{"formula": "C18H19NO", "sg": "No. 2", "xc": "r²SCAN+rVV10 shifted to the HSE06 gap", "refractive index (589 nm, 43° from c)": 1.61, "refractive index at 589 nm in a direction 55° from the b axis": 1.86, "refractive index at 589 nm in a direction 35° from the b axis": 1.96}
{"formula": "PdPS", "sg": "Pbcn", "xc": "HSE06", "ε∞": 10.3, "RI": 3.21, "birefringence magnitude": 0.884, "reflectance R (hν < Eg)": 0.276, "electronic polarizability [Å³ per formula unit]": 9.81}